Calculated properties

With evGW0 from PBE, we obtain for Sc₂BPS₆ (R3, no. 146) a minimum direct band gap (evGW0) of 3.21 eV.
Calculations on ZnCdK₂P₂ (Ibam, no. 72) with evGW0 from PBE yield a minimum direct band gap (evGW0) of 1.58 eV.